Within r²SCAN+rVV10 with HSE06 band edges, 1L-ScOBr/1L-MgPSe3 (remark: this method failed a lab check: barrier for holes) is found to have an Ev(bottom layer) - Ev(top layer) of 1.54 eV.
1L-CaFI/1L-W0.75Mo0.25Se2 was studied in r²SCAN+rVV10 with HSE06 band edges (remark: this method failed a lab check: barrier for holes), where its Ev(bottom layer) - Ev(top layer) equals 1.70 eV.
1L-In2Se3-tet/1L-PbI2 was studied in r²SCAN+rVV10 with HSE06 band edges (remark: this method failed a lab check: barrier for holes), where its Ev(bottom layer) - Ev(top layer) equals -1.300 eV.
Within r²SCAN+rVV10 with HSE06 band edges, 1L-MoSTe/1L-WSeTe (remark: this method failed a lab check: barrier for holes) is found to have an Ev(bottom layer) - Ev(top layer) of 0.080 eV.
Within r²SCAN+rVV10 with HSE06 band edges, 1L-SnO/1L-SnS2 (remark: this method failed a lab check: barrier for holes) is found to have an Ev(bottom layer) - Ev(top layer) of -1.21 eV.